DFT results

## PbCl2-type BaBrCl
full matrix elements in PBEsol, on HSE06's bands results
electron mobility calculated with full electron–phonon matrix elements: 8 cm² V⁻¹ s⁻¹
full-matrix-element hole mobility: 1 cm² V⁻¹ s⁻¹

## L21 Co₂TiAl
revPBE results
net magnetic moment μ: 0.25 Bohr magnetons per atom
experiment: saturation moment per atom 0.177 μB (L2_1)

## calcium magnesium titanium oxide (Ca₇MgTi₈O₂₄) (No. 119), (114) surface plane
DFT-r2SCAN results
specific surface energy: 1.23 J m⁻²

## C10H5ClF2P2OS (P-1)
mTASK results
calculated VBM–CBM gap: 2.84 eV

## ordered HfSe₁.₅S₀.₅ (No. 164)
r2SCAN+rVV10 results
Pugh's ratio B/G: 1.42
speed of longitudinal sound waves: 3.13 km s⁻¹
transverse speed of sound: 1.88 km s⁻¹
Debye velocity: 2.08 km s⁻¹
characteristic Debye temperature Θ: 213 K
amorphous limit of the lattice thermal conductivity: 0.45 W m-1 K-1

## ordered Ta₀.₅Nb₀.₅Mo (No. 6)
DFT-PBEsol results
cell volume per atom: 16.3 Å^3/atom

## Sr-Pd-In-Sn compound SrPd₂InSn (No. 129)
vdW-DF-C09 results
remark: doubtful: it includes the strain energy of another functional's geometry
E_f: -0.69 eV/atom

## MnCrSb2O8 (Cmmm)
r2SCAN+U results
incompressibility: 199 GPa

## strontium lanthanum oxide (SrLa₂O₄) (No. 227), (211) surface plane
DFT-r2SCAN results
remark: may be polar
specific surface energy: 0.97 J m⁻²

## strontium nickel oxide (Sr₃Ni₂O₅) (No. 71)
r2SCAN+DMFT at 600 K with no U on the anions results
ratio of DMFT to DFT optical spectral weight up to 0.5 eV: 49 %
visible light transmittance of a 10 nm metal film (DMFT): 78 %
solar absorptance αs of a planar surface (DMFT): 80.1 %
DMFT absorption coefficient at 5000 nm: 6.9 per μm
reflectivity at 5000 nm (DMFT): 41 %
band gap in the paramagnetic state (DMFT optics): 0.0 eV

## cadmium selenide (CdSe) (No. 186), Cd vacancy defect, on the 2b lattice site, (x, y, z) = (1/3, 2/3, 0.25)
r2SCAN+rVV10 with HSE06 band edges results
remark: further charges may be stable
(-2/-1) thermodynamic transition level above the valence band edge: 0.98 eV
(-2/-1) thermodynamic transition level below the conduction band edge: 0.57 eV

## C₁₀H₈I₂N₂Ni (No. 15)
HISS+SOC results
calculated VBM–CBM gap: 2.44 eV

## K2CoNpO6 (I4/mmm)
r2SCAN+U results
net magnetic moment μ: 0.00 Bohr magnetons per atom

## Ir-Pt-Sn compound IrPt₂Sn (No. 123)
DFT-r2SCAN results
lowest Γ-point phonon frequency excluding acoustic modes (imaginary reported as negative): 94.86 1/cm

## Sc-Cu-Al compound Sc₅Cu₂Al₄ (No. 55)
DFT-r2SCAN results
perceptual lightness L*: 79
CIELAB red-green coordinate a*: -1
b*: 3
colour coordinate C* (CIELAB): 3

## beryllium selenide (BeSe) (No. 136)
DFT-r2SCAN results
rms vibrational amplitude of beryllium in the c direction at 298 K: 0.091 angstrom
r.m.s. amplitude of thermal vibration of Be transverse to the c-axis at T = 298 K: 0.099 angstrom
rms vibrational amplitude of selenium in the c direction at 298 K: 0.077 angstrom
r.m.s. amplitude of thermal vibration of Se transverse to the c-axis at T = 298 K: 0.084 angstrom

## Na2CdTiF8 (Cmmm)
DFT-r2SCAN results
m*_DOS (electrons): 15 m0
effective density of states in the conduction band at 300 K: 1.5e+21 per cm³
energy separation to the next conduction band: 0.13 eV
effective mass of a hole (m*h): 1.9 m0
density-of-states mass md* for holes: 6.0 m0
hole effective density of states (Nv) at 300 K: 3.7e+20 per cm³

## olivine-type Mg₂SiSe₄, Co substitutional on Mg, Wyck. 4a, frac. coords. 0 0 0
DFT-HSE06 results
(-1/0) thermodynamic transition level above the valence band edge: 2.36 eV
(-1/0) thermodynamic transition level below the conduction band edge: 0.71 eV

## Ti-Au-Zn compound TiAuZn₄ (No. 191)
DFT-r2SCAN results
Ti 3d orbital occupancy per atom: 3.4
occupied Ti 3d band centre relative to EF: -1.65 eV
Au 5d orbital occupancy per atom: 9.7
occupied Au 5d band centre relative to EF: -5.20 eV
Zn 3d orbital occupancy per atom: 10
occupied Zn 3d band centre relative to EF: -7.81 eV

## Hf-Zr-Zn compound Hf₂Zr₃Zn (No. 123)
PET-OMat-S (machine-learned potential) results
E_f: -0.08 eV/atom

## Sr2BiRuO6 (C2/m)
DFT-r2SCAN results
incompressibility: 137 GPa

## zirconium vanadium selenide (ZrVSe₄) (No. 4)
HSEsol results
net magnetic moment μ: 0.17 Bohr magnetons per atom

## manganese chromium oxide (Mn₂CrO₅) (No. 2)
DFT-r2SCAN results
convex hull distance ΔE_hull: 34 meV atom⁻¹
crystal binding energy relative to isolated atoms: 5.16 eV/atom
mass density: 5.10 g/cc

## RaV₂(P₂O₇)₂ (No. 2)
r2SCAN+U results
mean Ra Bader volume: 29.0 Å³
mean V Bader volume: 7.9 Å³
mean P Bader volume: 2.8 Å³
mean O Bader volume: 15.5 Å³

## Cs2Sn2O3 (Pnma)
r2SCAN+rVV10 and r2SCAN results
hole Fröhlich parameter αh: 5.78
mean longitudinal optical phonon energy: 31 meV

## zinc tin oxide (Zn₄Sn₃O₁₀) (No. 12)
DFT-r2SCAN results
net magnetic moment μ: 0.00 Bohr magnetons per atom

## calcium ruthenium nitride (Ca₆RuN₅) (No. 63)
DFT-r2SCAN results
m*_DOS (electrons): 7.9 m0
effective density of states in the conduction band at 300 K: 5.6e+20 per cm³
energy of the next same-spin conduction band above the lowest conduction band: 0.09 eV
effective mass of a hole (m*h): 15 m0
density-of-states mass md* for holes: 13 m0
hole effective density of states (Nv) at 300 K: 1.1e+21 per cm³

## RbBiCo2Cl8 (R-3)
r2SCAN+U+rVV10 results
convex hull distance ΔE_hull: 64 meV atom⁻¹
mass density: 3.60 g/cc
formation energy E_f calculated with spin–orbit coupling (SOC): -1.214 eV/atom

## lithium actinium ruthenium oxide (LiAc₂RuO₆) (No. 12)
DFT-HSE06 results
calculated VBM–CBM gap: 2.55 eV

## sodium lithium nickel chloride (Na₂LiNiCl₆) (No. 1)
r2SCAN+U results
convex hull distance ΔE_hull: 104 meV atom⁻¹
mass density: 2.50 g/cc

## scandium vanadium oxide (Sc₇V₉O₂₄) (No. 1), (10-1) surface plane, Sc-terminated, with Sc₂O₅ beneath, from the bulk band edges
r2SCAN+U results
valence band maximum below the vacuum level: 3.59 eV

## Y-Pd-Au-Ga compound Y₂PdAu₃Ga₄ (No. 115), with the lattice vectors of Y₂PdCu₃Ga₄
v2-sregTM results
electronic density of states near the Fermi level (within about 0.2 eV): 0.445 states/eV per atom